Calculated properties

When TiAg (space group Imma) is calculated with r²SCAN, the volume of the unit cell (16 atoms) is 276.3 Å³.
When YPt2NiB (space group P4/mmm) is calculated with PBEsol, the cell volume is 73.50 Å³, the number of formula units Z is 1 and the volume per atom is 14.70 Å³.
We ran r²SCAN on barium zinc oxysulfide (space group P6_3mc) and found that its volume of the unit cell (8 atoms) is 171.8 Å³ and its volume per atom is 21.47 Å³.
When Al8AsPS4 (space group Amm2) is calculated with PBEsol, the volume of the conventional unit cell is 551.4 Å³, the number of atoms in the cell is 28 and the volume per atom is 19.69 Å³.
We ran r2SCAN+rVV10 on BiPtO4 (space group Pna2_1) and found that its unit cell volume (24 atoms) is 296.4 Å³.
We ran r2SCAN+SOC on K2GaF5 (space group P4/mmm) and found that its volume of the conventional unit cell (Z = 1) is 134.7 Å³.
When Ba2Sc2Au2Te3Se3 (space group Pm) is calculated with PET-MAD-S 1.6 (machine-learned potential), the conventional cell volume is 350.4 Å³ and the number of atoms in the cell is 12.
We ran MACE-MPA-0 (machine-learned potential) on ZrSe (space group P-62m) and found that its cell volume is 137.0 Å³ and its number of formula units Z is 3.